First-principles data

r2SCAN run on Ga2 Sc1 in Imma, (001) facet, terminated by Sc over 2 Ga finished: perpendicular relaxation of the outermost scandium atoms away from the slab's central plane = -0.25 angstrom
r²SCAN+rVV10 run on Sr5Bi2Te2S6 in P-3m1, (0001) surface, ending in Te over Bi finished: perpendicular relaxation of the outermost tellurium atoms away from the slab's central plane = 0.01 angstrom
r²SCAN+rVV10 run on As2 K3 S8 Sm1 in C2/c, (11-1) facet, terminated by K over a half-occupied layer of K and 3 S finished: perpendicular relaxation of the outermost potassium atoms away from the slab's central plane = -0.29 angstrom
r2SCAN run on SrMg2 Laves phase, (10-10) facet, terminated by Sr2Mg over 2 Mg finished: perpendicular relaxation of the outermost magnesium atoms away from the slab's central plane = -0.08 angstrom, perpendicular relaxation of the outermost strontium atoms away from the slab's central plane = 0.01 angstrom
r2SCAN run on As1 Li3 in P63/mmc, (0001) facet, terminated by Li over LiAs finished: perpendicular relaxation of the outermost lithium atoms away from the slab's central plane = -0.11 angstrom
r2SCAN run on As1 Fe2 in P4/nmm, (100) facet, terminated by As1 Fe2 over As1 Fe2 finished: perpendicular relaxation of the outermost arsenic atoms away from the slab's central plane = 0.24 angstrom
r2SCAN run on Ge4 Y5 in Cmce, (100) facet, terminated by Ge over 2 Y finished: perpendicular relaxation of the outermost germanium atoms away from the slab's central plane = -0.09 angstrom
r2SCAN run on Tb3Al2 in P42/mnm, (101) surface, ending in Tb over Al finished: perpendicular relaxation of the outermost terbium atoms away from the slab's central plane = -0.10 angstrom
r²SCAN+rVV10 run on TlTmSe2 in R-3m, (10-17) surface, ending in half a plane of Tl over Se finished: perpendicular relaxation of the outermost thallium atoms away from the slab's central plane = -0.22 angstrom
r2SCAN run on B6 Li1 Si1 in Cmce, (001) facet, terminated by LiB2 over B finished: perpendicular relaxation of the outermost lithium atoms away from the slab's central plane = 0.31 angstrom, perpendicular relaxation of the outermost boron atoms away from the slab's central plane = -0.13 angstrom
r2SCAN run on Cd1 Cu2 Gd2 in P4/mbm, (110) facet, terminated by a half-occupied layer of Cd over Gd finished: perpendicular relaxation of the outermost cadmium atoms away from the slab's central plane = -0.28 angstrom
r²SCAN+rVV10 run on Sr6Bi2PN in P21/c, (10-1) surface, ending in Sr over Sr and Sr finished: perpendicular relaxation of the outermost strontium atoms away from the slab's central plane = -0.32 angstrom
r2SCAN run on C15 LuFe2 in Fd-3m, (111) surface, ending in half a plane of Fe over Lu finished: perpendicular relaxation of the outermost iron atoms away from the slab's central plane = -0.24 angstrom
r2SCAN run on Bi2 Fe1 O8 Sb1 in Cmmm, (001) facet, terminated by a half-occupied layer of FeO2 over Bi finished: perpendicular relaxation of the outermost iron atoms away from the slab's central plane = -0.58 angstrom, perpendicular relaxation of the outermost oxygen atoms away from the slab's central plane = 0.03 angstrom
r2SCAN run on BaY2S3 in P-3m1, (10-12) surface, ending in S over Y finished: perpendicular relaxation of the outermost sulfur atoms away from the slab's central plane = 0.09 angstrom
r2SCAN run on Cl1 O4 Sr2 V1 in Pbcm, (100) facet, terminated by Cl over Sr finished: perpendicular relaxation of the outermost chlorine atoms away from the slab's central plane = -0.21 angstrom
r2SCAN run on Cs2 F6 Hf1 in P-3m1, (01-11) facet, terminated by 2 F over F finished: perpendicular relaxation of the outermost fluorine atoms away from the slab's central plane = -0.09 angstrom
r²SCAN+U run on F6 Ni1 Sr1 Zn1 in P-31c, (10-12) facet, terminated by 2 F over 2 F and ZnNi finished: perpendicular relaxation of the outermost fluorine atoms away from the slab's central plane = -0.05 angstrom
r2SCAN run on half-Heusler DyPtSb, (100) facet, terminated by a half-occupied layer of Pt over DySb finished: perpendicular relaxation of the outermost platinum atoms away from the slab's central plane = -0.56 angstrom
r2SCAN run on Ba3 Hf2 O9 Ti1 in P-3m1, (10-12) facet, terminated by a half-occupied layer of O over Ba3Hf2TiO3 finished: perpendicular relaxation of the outermost oxygen atoms away from the slab's central plane = -0.34 angstrom
r2SCAN run on Ir2 Si1 in Pnma, (001) facet, terminated by Ir over Si finished: perpendicular relaxation of the outermost iridium atoms away from the slab's central plane = -0.18 angstrom
r²SCAN+rVV10 run on α-Mg3Bi2 in P-3m1, (10-11) surface, ending in Mg over Bi finished: perpendicular relaxation of the outermost magnesium atoms away from the slab's central plane = -0.26 angstrom
r2SCAN run on AgMg2InS4 in I-42m, (001) surface, ending in half a plane of Mg over 2 S finished: perpendicular relaxation of the outermost magnesium atoms away from the slab's central plane = -1.21 angstrom
r2SCAN run on Cu2MnSiS4 in Pmn21, (110) surface, ending in MnS over CuS finished: perpendicular relaxation of the outermost sulfur atoms away from the slab's central plane = 0.11 angstrom, perpendicular relaxation of the outermost manganese atoms away from the slab's central plane = -0.76 angstrom